[GGA-PBE] wurtzite silicon carbide: unit-cell volume = 41.93 Å³, number of atoms in the cell = 4, volume per atom = 10.48 Å³
[BEEF-vdW] NaSbSe2 [R-3m, No. 166]: conventional cell volume (hexagonal axes, 12 atoms) = 320.3 Å³, volume per atom = 26.69 Å³
[revPBE] AgW3 [Fm-3m, No. 225]: unit cell volume (16 atoms) = 265.8 Å³, volume per atom = 16.61 Å³
[PET-MAD-S 1.6 (machine-learned potential)] Li4MgZn3As4 [P-43m, No. 215]: unit-cell volume = 212.9 Å³, number of formula units Z = 1